Calculated properties

formula & symmetry & functional & one-dimensional √⟨u²⟩ for Si at 0 K [pm] & one-dimensional √⟨u²⟩ for Si at 300 K [pm] & one-dimensional √⟨u²⟩ for In at 0 K [pm] & one-dimensional √⟨u²⟩ for In at 300 K [pm] & one-dimensional √⟨u²⟩ for Te at 0 K [pm] & one-dimensional √⟨u²⟩ for Te at 300 K [pm] \\
\hline
InSiTe$_{3}$ & P$\bar{3}$1m, trigonal & r2SCAN & 5.1 & 11.5 & 4.6 & 13.7 & 4.2 & 12.1 \\